Simulation summary

compound & system & functional & calculated E$_{g}$^dir [eV] \\
\hline
Bi$_{3}$S$_{3}$SbTe$_{3}$ & sheet, -1% biaxial strain in its plane & HSE06@PBE & 1.607 \\